First-principles data

Formula; Symmetry; Functional; Result
europium nickel silicide (EuNi2Si2); I4/mmm; DFT (PBEsol); total spin moment 0.00 μB per formula unit
strontium lanthanum cobalt oxide (SrLaCoO4); P4/nmm; r2SCAN+U; magnetic moment per formula unit 0.00 μB